{"formula": "NiRh₂Zn₄", "sg": "I4/mmm", "xc": "DFT (r2SCAN)", "unscreened Drude plasma frequency ħω_p [eV]": 4.14, "lowest bare plasma energy over all polarisations [eV]": 3.54, "first (lowest) plasmon energy [eV]": 13.44, "negative of the ratio of the real to the imaginary part of the permittivity at 633 nm": 0.38, "solar absorptance α_s (opaque) [%]": 40, "visible light transmission (VLT) through a 10 nm film [%]": 26}
{"formula": "RuRh2Pt", "sg": "P4/mmm", "xc": "DFT (r2SCAN)", "unscreened Drude plasma frequency ħω_p [eV]": 7.79, "lowest bare plasma energy over all polarisations [eV]": 6.74, "first (lowest) plasmon energy [eV]": 9.06, "negative of the ratio of the real to the imaginary part of the permittivity at 633 nm": 1.0, "solar absorptance α_s (opaque) [%]": 18, "visible light transmission (VLT) through a 10 nm film [%]": 10}
{"formula": "Sr₂Pd₃AlSi₄", "sg": "P-4m2", "xc": "DFT (r2SCAN)", "unscreened Drude plasma frequency ħω_p [eV]": 4.86, "lowest bare plasma energy over all polarisations [eV]": 3.22, "first (lowest) plasmon energy [eV]": 14.85, "negative of the ratio of the real to the imaginary part of the permittivity at 633 nm": 0.60, "solar absorptance α_s (opaque) [%]": 39, "visible light transmission (VLT) through a 10 nm film [%]": 44}
{"formula": "UOs2", "sg": "P63/mmc", "xc": "DFT (r2SCAN)", "unscreened Drude plasma frequency ħω_p [eV]": 3.08, "lowest bare plasma energy over all polarisations [eV]": 2.40, "first (lowest) plasmon energy [eV]": 15.74, "solar absorptance α_s (opaque) [%]": 35, "visible light transmission (VLT) through a 10 nm film [%]": 12, "hyperbolic bandwidth [eV]": 0.00}
{"formula": "SrZn₅", "sg": "P6/mmm", "xc": "DFT (r2SCAN)", "unscreened Drude plasma frequency ħω_p [eV]": 6.05, "lowest bare plasma energy over all polarisations [eV]": 5.66, "first (lowest) plasmon energy [eV]": 11.60, "negative of the ratio of the real to the imaginary part of the permittivity at 633 nm": 0.20, "solar absorptance α_s (opaque) [%]": 32, "visible light transmission (VLT) through a 10 nm film [%]": 16}
{"formula": "Ca2MgPd4As3", "sg": "P-4m2", "xc": "DFT (r2SCAN)", "unscreened Drude plasma frequency ħω_p [eV]": 3.68, "lowest bare plasma energy over all polarisations [eV]": 3.62, "first (lowest) plasmon energy [eV]": 14.00, "negative of the ratio of the real to the imaginary part of the permittivity at 633 nm": 0.48, "solar absorptance α_s (opaque) [%]": 46, "visible light transmission (VLT) through a 10 nm film [%]": 48}
{"formula": "LaAuSn2", "sg": "P21/m", "xc": "DFT (r2SCAN)", "unscreened Drude plasma frequency ħω_p [eV]": 2.49, "lowest bare plasma energy over all polarisations [eV]": 1.36, "first (lowest) plasmon energy [eV]": 12.71, "solar absorptance α_s (opaque) [%]": 42, "visible light transmission (VLT) through a 10 nm film [%]": 19, "hyperbolic bandwidth [eV]": 0.00}
{"formula": "CaCu₃In₂", "sg": "Cmcm", "xc": "DFT (r2SCAN)", "unscreened Drude plasma frequency ħω_p [eV]": 4.77, "lowest bare plasma energy over all polarisations [eV]": 4.38, "first (lowest) plasmon energy [eV]": 11.27, "negative of the ratio of the real to the imaginary part of the permittivity at 633 nm": 0.47, "solar absorptance α_s (opaque) [%]": 28, "visible light transmission (VLT) through a 10 nm film [%]": 23}
{"formula": "Sc₄AgAu₂Zn", "sg": "R-3m", "xc": "DFT (r2SCAN)", "unscreened Drude plasma frequency ħω_p [eV]": 4.27, "lowest bare plasma energy over all polarisations [eV]": 4.10, "first (lowest) plasmon energy [eV]": 12.21, "negative of the ratio of the real to the imaginary part of the permittivity at 633 nm": 0.13, "solar absorptance α_s (opaque) [%]": 45, "visible light transmission (VLT) through a 10 nm film [%]": 49}
{"formula": "ScHfNi4", "sg": "F-43m", "xc": "DFT (r2SCAN)", "unscreened Drude plasma frequency ħω_p [eV]": 3.57, "first (lowest) plasmon energy [eV]": 14.97, "negative of the ratio of the real to the imaginary part of the permittivity at 633 nm": 0.80, "solar absorptance α_s (opaque) [%]": 34, "visible light transmission (VLT) through a 10 nm film [%]": 21, "average imaginary part of the interband relative permittivity (800–2500 nm)": 54}
{"formula": "ScTaCoRu", "sg": "P4mm", "xc": "DFT (r2SCAN)", "unscreened Drude plasma frequency ħω_p [eV]": 3.79, "lowest bare plasma energy over all polarisations [eV]": 3.62, "first (lowest) plasmon energy [eV]": 13.92, "solar absorptance α_s (opaque) [%]": 49, "visible light transmission (VLT) through a 10 nm film [%]": 20, "hyperbolic bandwidth [eV]": 0.00}
{"formula": "Mg₂Ag₃Zn", "sg": "Cmmm", "xc": "DFT (r2SCAN)", "unscreened Drude plasma frequency ħω_p [eV]": 7.52, "lowest bare plasma energy over all polarisations [eV]": 6.78, "first (lowest) plasmon energy [eV]": 8.09, "negative of the ratio of the real to the imaginary part of the permittivity at 633 nm": 0.88, "solar absorptance α_s (opaque) [%]": 20, "visible light transmission (VLT) through a 10 nm film [%]": 26}
{"formula": "La₂ScPd₃Ga₄", "sg": "P-4m2", "xc": "DFT (r2SCAN)", "unscreened Drude plasma frequency ħω_p [eV]": 3.82, "lowest bare plasma energy over all polarisations [eV]": 1.89, "first (lowest) plasmon energy [eV]": 13.08, "negative of the ratio of the real to the imaginary part of the permittivity at 633 nm": 0.67, "solar absorptance α_s (opaque) [%]": 37, "visible light transmission (VLT) through a 10 nm film [%]": 34}
{"formula": "Bi₂AuSe₂", "sg": "P2₁/m", "xc": "r²SCAN+rVV10", "unscreened Drude plasma frequency ħω_p [eV]": 2.25, "lowest bare plasma energy over all polarisations [eV]": 1.35, "first (lowest) plasmon energy [eV]": 15.38, "solar absorptance α_s (opaque) [%]": 49, "visible light transmission (VLT) through a 10 nm film [%]": 19, "hyperbolic bandwidth [eV]": 0.19}
{"formula": "Ca₂Cu₃Ge₂", "sg": "C2/m", "xc": "DFT (r2SCAN)", "unscreened Drude plasma frequency ħω_p [eV]": 4.29, "lowest bare plasma energy over all polarisations [eV]": 2.85, "first (lowest) plasmon energy [eV]": 13.91, "negative of the ratio of the real to the imaginary part of the permittivity at 633 nm": 0.30, "solar absorptance α_s (opaque) [%]": 43, "visible light transmission (VLT) through a 10 nm film [%]": 29}
{"formula": "Zr₄CO", "sg": "P2/m", "xc": "DFT (r2SCAN)", "unscreened Drude plasma frequency ħω_p [eV]": 3.00, "lowest bare plasma energy over all polarisations [eV]": 2.50, "first (lowest) plasmon energy [eV]": 16.56, "solar absorptance α_s (opaque) [%]": 50, "visible light transmission (VLT) through a 10 nm film [%]": 31, "hyperbolic bandwidth [eV]": 0.00}